Calculated properties

According to r²SCAN, V6Mn5Ge in Immm has a formation energy of -0.23 eV/atom.
According to r2SCAN+rVV10, Y4MgS2 in Cmcm has a formation energy of -1.33 eV/atom.
At the r²SCAN level, TaNb4In in C2/m shows a formation energy of 0.01 eV/atom.
According to r2SCAN+rVV10, FrRb2As in Cmcm has a formation energy of -0.38 eV/atom.
At the r²SCAN level, CsSr4YAs4 in P1 (without spin polarization) shows a formation energy of -1.14 eV/atom.
At the r2SCAN+rVV10 level, VBi in Pmma shows a formation energy of 0.05 eV/atom.
At the r²SCAN level, InAlNSb in P-4m2 shows a formation energy of -0.19 eV/atom.
At the r²SCAN level, Fe7Al3 in C2/m shows a formation energy of -0.17 eV/atom.
At the r²SCAN level, WPtAu in P4/nmm shows a formation energy of -0.12 eV/atom.
According to SevenNet-0 (machine-learned potential), Na2SnO3 in C2/c has a formation energy of -1.70 eV/atom. In experiments on Na2SnO3 (phase not stated), the formation enthalpy is -1.99 eV/atom (298 K).
At the HSE06 level, Au3Ag in Pmm2 shows a formation energy of -0.04 eV/atom.
At the optB86b-vdW level, TaMoSe2S2 in P-6m2 shows a formation energy of -0.91 eV/atom.
According to r²SCAN, Zr4InC2P in P-6m2 has a formation energy of -1.02 eV/atom.
At the r²SCAN level, Hf2NbIn in Cmcm shows a formation energy of -0.16 eV/atom.
According to r²SCAN, Ti6IrPd in I4/mmm has a formation energy of -0.42 eV/atom.
At the r2SCANh level, TiZn16Ge15As8P24 in P1 shows a formation energy of -0.29 eV/atom.
At the PBEsol level, Mo2CoNi2Si4 in P3m1 shows a formation energy of -0.15 eV/atom.
According to r²SCAN, HgMg2Zn2SeTe4 in Cm (remark: doubtful: it includes the strain energy of another functional's geometry) has a formation energy of -0.71 eV/atom.
At the r²SCAN level, CsHf3Bi4Sb in Pmmm shows a formation energy of -0.12 eV/atom.
At the r²SCAN level, Tl2Ca3O6 in Pbam shows a formation energy of -2.13 eV/atom.
At the r²SCAN level, TaAs in I41md shows a formation energy of -0.64 eV/atom.
At the r²SCAN level, SiB3N4 in R-3m shows a formation energy of -1.17 eV/atom.
At the vdW-DF-cx level, Mg3CdHgSeTe4 in Cm shows a formation energy of -0.64 eV/atom.
According to LDA, hexagonal Sc3In has a formation energy of -0.35 eV/atom.